Task: estimate the DFT-r2SCAN result for orthorhombic LaPdGe2 in Cmcm.
Answer: ΔE_hull 0.0 meV per atom, E_coh 4.83 eV per atom, density of states at the Fermi level 0.33 per eV per atom, bare electronic specific heat coefficient γ 3.16 mJ/(mol K²) and crystal density 7.66 g/cm3

Task: estimate the DFT-r2SCAN result for Zn11Ga17Al in Cm.
Answer: ΔE_hull 100 meV per atom, E_coh 2.25 eV per atom, density of states at the Fermi level 0.30 per eV per atom, bare electronic specific heat coefficient γ 20.6 mJ/(mol K²) and crystal density 6.61 g/cm3

Q: What does DFT-r2SCAN give for monoclinic LaZrOSe2 in C2/m?
A: The ΔE_hull is 123 meV per atom, the E_coh is 5.99 eV per atom, the density of states at the Fermi level is 0.06 per eV per atom, the bare electronic specific heat coefficient γ is 0.65 mJ/(mol K²) and the crystal density is 6.27 g/cm3.

Q: What does DFT-r2SCAN give for La2VPt3Si4 in P-4m2?
A: The ΔE_hull is 16 meV per atom, the E_coh is 5.90 eV per atom, the density of states at the Fermi level is 0.22 per eV per atom, the bare electronic specific heat coefficient γ is 5.2 mJ/(mol K²), the crystal density is 9.25 g/cm3 and the formation enthalpy with spin-orbit coupling is -1.075 eV per atom.